{"compound": "Mg3HgSe4", "space_group": "No. 221", "method": "MS2", "remark": "doubtful: it includes the strain energy of another functional's geometry", "formation energy referenced to the Fm-3m phases of MgSe and HgSe [meV atom⁻¹]": 21.52}